Calculated properties

- orthorhombic Zn<sub>4</sub>CoO<sub>5</sub> (space group Immm, orthorhombic): GGA-PBE (remark: another spin order may be lower) total magnetic moment per formula unit 3.01 μB
- monoclinic Mg<sub>3</sub>N<sub>2</sub> (space group C2/m, monoclinic): r²SCAN total magnetic moment per formula unit 0.00 μB
- orthorhombic Au<sub>3</sub>Sr<sub>2</sub>As (space group Fmmm, orthorhombic): GGA-PBEsol total magnetic moment per formula unit 0.00 μB
- rhombohedral CrGaSe<sub>2</sub> (space group R-3m, rhombohedral): r2SCAN+rVV10 (remark: the magnetic order is undecided) total magnetic moment per formula unit 0.00 μB
- NiEr3Si3 (space group C2/m): r²SCAN (remark: 4f moments left out) total magnetic moment per formula unit 0.00 μB
- trigonal IrFeSrSe<sub>6</sub> (space group P312, trigonal): r²SCAN (remark: another spin order may be lower) total magnetic moment per formula unit 2.65 μB
- orthorhombic FeMnCu<sub>2</sub>S<sub>4</sub> (space group Pmn2<sub>1</sub>, orthorhombic): r²SCAN total magnetic moment per formula unit 0.18 μB
- monoclinic Co<sub>5</sub>MnPdFe<sub>2</sub> (space group Cm, monoclinic): GGA-PBEsol (remark: doubtful; another spin order may be lower) total magnetic moment per formula unit 8.53 μB
- α-alane (AlH<sub>3</sub>): r²SCAN total magnetic moment per formula unit 0.00 μB
- triclinic WCuO<sub>4</sub> (space group P-1, triclinic): r2SCAN+U total magnetic moment per formula unit 0.00 μB
- triclinic Ni<sub>6</sub>Ir<sub>2</sub>Mn (space group P-1, triclinic): TASK (remark: not the ground state) total magnetic moment per formula unit 9.18 μB
- tetragonal Pd<sub>4</sub>Ni<sub>2</sub>CoSb (space group P4/mmm, tetragonal): SOGGA11 (remark: another spin order may be lower) total magnetic moment per formula unit 3.60 μB
- trigonal FeBaSO<sub>6</sub> (space group P312, trigonal): PBE0 (remark: another spin order may be lower) total magnetic moment per formula unit 2.00 μB
- tetragonal NiCoNbSi<sub>2</sub> (space group I-4m2, tetragonal): HSE (remark: another spin order may be lower) total magnetic moment per formula unit 1.96 μB
- Lu3TaO7 (space group C2221): r2SCANh total magnetic moment per formula unit 0.00 μB
- triclinic CoLi<sub>2</sub>F<sub>4</sub> (space group P-1, triclinic): r²SCAN (remark: the magnetic order is undecided) total magnetic moment per formula unit 1.80 μB
- Cs2Rb4Fe2O5 (space group C2/m): r²SCAN total magnetic moment per formula unit 0.00 μB
- PtCrSbO6 (space group P42nm): r2SCAN+U total magnetic moment per formula unit 0.00 μB
- hexagonal Sn<sub>2</sub>NiSc<sub>6</sub> (space group P-62m, hexagonal): r²SCAN total magnetic moment per formula unit 3.85 μB
- orthorhombic SrBaI<sub>4</sub> (space group P2<sub>1</sub>2<sub>1</sub>2<sub>1</sub>, orthorhombic): r2SCAN+rVV10 total magnetic moment per formula unit 0.00 μB
- triclinic VCuBi<sub>2</sub>O<sub>7</sub> (space group P-1, triclinic): r2SCAN+U total magnetic moment per formula unit 0.00 μB
- CaMn4O8 (space group R-3m): GGA-PBE total magnetic moment per formula unit 10.00 μB
- tetragonal GaZn<sub>2</sub>CuS<sub>4</sub> (space group P-42m, tetragonal): r²SCAN total magnetic moment per formula unit 0.00 μB
- rhombohedral Co<sub>3</sub>Ge<sub>2</sub> (space group R-3m, rhombohedral): GGA-PBEsol (remark: other calculations of this phase find no net moment) total magnetic moment per formula unit 0.90 μB